WSiO4 in No. 109 / DFT-r2SCAN / conventional cell volume 225.7 Å³ / number of formula units Z 4
K3TaSeTe3 in No. 160 / DFT-HSE06 / volume of the conventional unit cell (hexagonal axes, 24 atoms) 930.1 Å³
Cs2N3Br in No. 127 / SevenNet-0 (machine-learned potential) / unit-cell volume (Z = 2) 356.1 Å³
ZrTiGe2 in Pmmn / RPBE / unit cell volume (8 atoms) 146.9 Å³
Rh3Ga in No. 59 / PET-OMat-S (machine-learned potential) / conventional cell volume 113.4 Å³ / number of atoms in the cell 8
Ag in Fm-3m / DFT-PBEsol / volume of the unit cell 66.75 Å³ / number of atoms in the cell 4
NbMoCN in No. 156 / DFT-PBEsol / cell volume 84.36 Å³ / number of atoms in the cell 8 / volume per atom 10.54 Å³
RuRh3Al4 in No. 123 / DFT (LDA) / volume of the conventional unit cell (8 atoms) 102.3 Å³